Calculated properties

According to PBE+U, Li5Co2Mn5O12 (#5) has a unit-cell volume (48 atoms) of 454.1 Å³.
According to r²SCAN+rVV10, Ta2CTeSe (#156) has a unit cell volume (5 atoms) of 92.00 Å³.
According to PBEsol, In2AlAsSb2 (#156) has a unit cell volume of 183.6 Å³ and a number of formula units Z of 1.
According to r²SCAN, Hf2CN (#166) has a volume of the unit cell (hexagonal axes) of 144.7 Å³, a number of formula units Z of 3 and a volume per atom of 12.06 Å³.
At the PBE level, cubic HfO2 (Fm-3m) (remark: doubtful) shows a unit cell volume (12 atoms) of 131.3 Å³ and a volume per atom of 10.94 Å³.
At the r²SCAN level, NaZn2InTe4 (#166) shows a conventional cell volume (hexagonal axes, Z = 3) of 712.8 Å³.
According to MACE-MPA-0 (machine-learned potential), C40 niobium disilicide has a cell volume V (9 atoms) of 132.1 Å³.
According to r²SCAN+U, ZnNi9O10 (#2) has a volume of the conventional unit cell of 184.2 Å³, a number of formula units Z of 1 and a volume per atom of 9.210 Å³.
At the r²SCAN level, Zn2P2S6 (C2/m) shows a cell volume V (Z = 2) of 416.8 Å³.
At the r²SCAN level, Sn3Si3Bi (#14) shows a unit cell volume of 1698 Å³ and a number of atoms in the cell of 56.
According to PET-MAD-S 1.6 (machine-learned potential), PtPd2Ga (#69) has a conventional cell volume (Z = 8) of 475.8 Å³.
At the PBEsol level, Hg4MgSe4Te (Imm2) shows a unit-cell volume of 590.3 Å³ and a number of formula units Z of 2.